ZnCo$_4$Nb (No. 216) by DFT-r2SCAN => nearest neighbours (Co–Co) 2.35 Å, nearest neighbours (Nb–Co) 2.76 Å, nearest neighbours (Co–Zn) 2.77 Å
PdNa$_2$TeO$_6$ (No. 163) by DFT-r2SCAN => nearest neighbours (Te–O) 1.95 Å, nearest neighbours (Pd–O) 2.00 Å, nearest neighbours (Na–O) 2.27 Å
ULi$_7$O$_6$ (No. 146) by r²SCAN+U => nearest neighbours (Li–O) 1.86 Å, nearest neighbours (U–O) 2.14 Å
RuK$_2$O$_3$ (No. 176) by DFT-r2SCAN => nearest neighbours (Ru–O) 1.77 Å, nearest neighbours (K–O) 2.70 Å
GaIrRhTa (No. 119) by DFT-r2SCAN => nearest neighbours (Rh–Ga) 2.72 Å, nearest neighbours (Ta–Ir) 2.72 Å, nearest neighbours (Ta–Rh) 2.72 Å
TaTlK$_2$O$_4$ (No. 42) by DFT-r2SCAN => nearest neighbours (Ta–O) 1.85 Å, nearest neighbours (Tl–O) 2.61 Å, nearest neighbours (K–O) 2.62 Å
MgAg12In6 (R-3) by DFT-r2SCAN => nearest neighbours (Mg–Ag) 2.76 Å, nearest neighbours (Ag–In) 2.86 Å
SbSeS$_5$ (No. 1) by r²SCAN+rVV10 => nearest neighbours (S–S) 2.04 Å, nearest neighbours (Se–S) 2.20 Å, nearest neighbours (Sb–S) 2.46 Å
In$_5$RuY (No. 123) by DFT-r2SCAN => nearest neighbours (Ru–In) 2.74 Å, nearest neighbours (In–In) 2.95 Å, nearest neighbours (Y–In) 3.24 Å
SnZnTi (No. 38) by DFT-r2SCAN => nearest neighbours (Zn–Sn) 2.73 Å, nearest neighbours (Ti–Sn) 2.76 Å, nearest neighbours (Ti–Zn) 2.83 Å
V$_3$O$_7$ (No. 139) by r²SCAN+U => nearest neighbours (V–O) 1.64 Å
ZrFeSr$_2$O$_6$ (No. 225) by r²SCAN+U => nearest neighbours (Fe–O) 1.93 Å, nearest neighbours (Zr–O) 2.06 Å, nearest neighbours (Sr–O) 2.82 Å
V2WMn3 (P4/mmm) by DFT-r2SCAN => nearest neighbours (V–Mn) 2.55 Å, nearest neighbours (W–Mn) 2.64 Å
VK$_2$O$_2$F$_3$ (No. 62) by DFT-r2SCAN => nearest neighbours (V–O) 1.63 Å, nearest neighbours (V–F) 1.86 Å, nearest neighbours (K–F) 2.61 Å
Al$_3$Pd$_4$MgSr$_2$ (No. 115) by DFT-r2SCAN => nearest neighbours (Pd–Al) 2.52 Å, nearest neighbours (Mg–Pd) 2.64 Å, nearest neighbours (Sr–Pd) 3.33 Å
PbNpOsO6 (P-31c) by r²SCAN+U => nearest neighbours (Os–O) 1.96 Å, nearest neighbours (Np–O) 2.16 Å, nearest neighbours (Pb–O) 2.55 Å
Cs3Tl3HgBr8 (R-3m) by r²SCAN+rVV10 => nearest neighbours (Hg–Br) 2.86 Å, nearest neighbours (Tl–Br) 3.31 Å, nearest neighbours (Cs–Br) 3.52 Å
IrCaSrO$_6$ (No. 163) by DFT-r2SCAN => nearest neighbours (Ir–O) 1.87 Å, nearest neighbours (Ca–O) 2.30 Å, nearest neighbours (Sr–O) 2.51 Å
Ti$_4$CaSr$_3$O$_{12}$ (No. 5) by DFT-r2SCAN => nearest neighbours (Ti–O) 1.91 Å, nearest neighbours (Ca–O) 2.46 Å, nearest neighbours (Sr–O) 2.50 Å
GaYLa$_2$N (No. 123) by DFT-r2SCAN => nearest neighbours (Y–N) 2.39 Å, nearest neighbours (La–N) 2.53 Å, nearest neighbours (La–Ga) 3.48 Å
MoAlCa$_2$O$_6$ (No. 14) by r²SCAN+U => nearest neighbours (Al–O) 1.88 Å, nearest neighbours (Mo–O) 1.91 Å, nearest neighbours (Ca–O) 2.34 Å
Fe$_5$K$_{17}$O$_{16}$ (No. 8) by r²SCAN+U => nearest neighbours (Fe–O) 1.87 Å, nearest neighbours (K–O) 2.55 Å
Ag$_3$PtSr$_2$ (No. 8) by DFT-r2SCAN => nearest neighbours (Pt–Ag) 2.72 Å, nearest neighbours (Ag–Ag) 2.77 Å, nearest neighbours (Sr–Ag) 3.22 Å, nearest neighbours (Sr–Pt) 3.22 Å
Fe$_6$CaGe$_6$ (No. 191) by DFT-r2SCAN => nearest neighbours (Ge–Ge) 2.50 Å, nearest neighbours (Fe–Ge) 2.51 Å, nearest neighbours (Ca–Ge) 2.83 Å
In$_3$Te (No. 139) by r²SCAN+rVV10 => nearest neighbours (In–In) 3.28 Å, nearest neighbours (In–Te) 3.29 Å
C$_{14}$H$_{18}$N$_2$OS (No. 2) by r²SCAN+rVV10 => nearest neighbours (H–N) 1.03 Å, nearest neighbours (C–H) 1.08 Å, nearest neighbours (C–N) 1.33 Å, nearest neighbours (C–C) 1.34 Å, nearest neighbours (C–O) 1.35 Å, nearest neighbours (C–S) 1.70 Å
Mn$_2$NpGe$_2$ (No. 139) by DFT-r2SCAN => nearest neighbours (Ge–Ge) 2.48 Å, nearest neighbours (Mn–Ge) 2.53 Å, nearest neighbours (Np–Ge) 3.17 Å
Al$_3$Ba$_4$Si$_5$ (No. 187) by DFT-r2SCAN => nearest neighbours (Al–Si) 2.47 Å, nearest neighbours (Si–Si) 2.47 Å, nearest neighbours (Ba–Si) 3.48 Å, nearest neighbours (Ba–Al) 3.58 Å
CrMgB$_4$ (No. 119) by DFT-r2SCAN => nearest neighbours (B–B) 1.69 Å, nearest neighbours (Cr–B) 2.28 Å, nearest neighbours (Mg–B) 2.34 Å
PuCaCs$_2$Br$_6$ (No. 225) by r²SCAN+U => nearest neighbours (Ca–Br) 2.85 Å, nearest neighbours (Pu–Br) 2.98 Å, nearest neighbours (Cs–Br) 4.12 Å
Pt$_2$Mg$_3$Si$_2$ (No. 57) by DFT-r2SCAN => nearest neighbours (Pt–Si) 2.36 Å, nearest neighbours (Mg–Si) 2.75 Å
IrZr$_2$As (No. 11) by DFT-r2SCAN => nearest neighbours (Ir–As) 2.63 Å, nearest neighbours (Zr–Ir) 2.70 Å, nearest neighbours (Zr–As) 2.74 Å